DFT results

Q: What does r2SCAN+U give for YCu3(OH)6Cl3 (space group P-3m1)?
A: The cell volume (Z = 1) is 221.9 Å³.

Q: What does PBEsol give for CsBa2O6I (space group R3) (remark: doubtful)?
A: The cell volume (hexagonal axes) is 598.0 Å³ and the number of atoms in the cell is 30.

Q: What does r2SCAN give for Ir2Zn2B (space group P4/mbm)?
A: The cell volume is 133.1 Å³ and the number of atoms in the cell is 10.

Q: What does PBEsol give for Fe4Pd3Pt (space group C222)?
A: The cell volume is 212.6 Å³ and the number of atoms in the cell is 16.

Q: What does rVV10 give for C18H10Cl2Bi2 (space group P21/c)?
A: The cell volume (64 atoms) is 856.8 Å³ and the volume per atom is 13.39 Å³.

Task: estimate the r2SCAN result for MnOs (space group P63/mmc).
Answer: cell volume (Z = 2) 54.32 Å³ and volume per atom 13.58 Å³

Q: What does r2SCAN+D3(BJ) give for In5Ga2As7 (space group I-4m2)?
A: The cell volume is 739.3 Å³ and the number of formula units Z is 2.

Q: What does r2SCAN give for MnV2Se3 (space group P63/mmc)?
A: The cell volume is 229.1 Å³ and the number of formula units Z is 2.

Task: estimate the r2SCAN result for CeV2O5 (space group Cmcm).
Answer: cell volume 358.1 Å³, number of atoms in the cell 32 and volume per atom 11.19 Å³

Q: What does PBEsol give for BaRh2Sb2 (space group I4/mmm)?
A: The cell volume is 239.8 Å³ and the number of formula units Z is 2.

Q: What does SevenNet-l3i5+D3(BJ) (machine-learned potential) give for GdScF6 (space group P-3m1)?
A: The cell volume (8 atoms) is 111.0 Å³.

Q: What does r2SCAN give for Dy6WO12 (space group R-3)?
A: The cell volume (hexagonal axes) is 766.1 Å³, the number of formula units Z is 3 and the volume per atom is 13.44 Å³.

Task: estimate the PET-OMat-S (machine-learned potential) result for LaRu2Si2N (space group I4/mmm).
Answer: cell volume 194.8 Å³, number of atoms in the cell 12 and volume per atom 16.24 Å³

Task: estimate the SevenNet-0 (machine-learned potential) result for Sc3AlN4 (space group Pm-3m).
Answer: cell volume 86.45 Å³ and number of formula units Z 1

Q: What does r2SCAN give for Eu2IrPt (space group Amm2)?
A: The cell volume (8 atoms) is 189.6 Å³ and the volume per atom is 23.70 Å³.

Task: estimate the r2SCAN+rVV10 result for Bi3AsTe6 (space group P21/m).
Answer: cell volume 698.8 Å³, number of formula units Z 2 and volume per atom 34.94 Å³

Q: What does PBE give for BaCuRuAs2 (space group I-4m2)?
A: The cell volume (Z = 2) is 217.5 Å³.

Task: estimate the r2SCAN result for Ce2MnIr4As3 (space group P-4m2) (remark: not the ground state; doubtful: the cell isn't fully relaxed).
Answer: cell volume 180.3 Å³, number of atoms in the cell 10 and volume per atom 18.03 Å³

Q: What does r2SCAN+U give for Mg14CdMnO16 (space group P4/mmm)?
A: The cell volume (32 atoms) is 311.0 Å³ and the volume per atom is 9.720 Å³.

Q: What does PBEsol give for CoNi3Ga4Ge4 (space group I-42m)?
A: The cell volume (Z = 2) is 341.5 Å³ and the volume per atom is 14.23 Å³.

Task: estimate the MACE-MPA-0 (machine-learned potential) result for Cu4Al (space group P-3m1).
Answer: cell volume 126.1 Å³ and number of atoms in the cell 10

Task: estimate the r2SCAN result for WPt2 (space group Cmcm).
Answer: cell volume 182.5 Å³ and number of atoms in the cell 12

Q: What does HSE06 give for MgGeN2 (space group I-42d)?
A: The cell volume (Z = 4) is 186.9 Å³ and the volume per atom is 11.68 Å³.

Q: What does r2SCAN give for LaFeNb2O7Cl (space group P4/mmm)?
A: The cell volume (Z = 1) is 178.1 Å³.